Simulation summary

We ran r2SCAN on monoclinic SnSi$_{6}$ (space group P2$_{1}$/m) and found that its volume of the conventional unit cell (Z = 10) is 1520 Å³.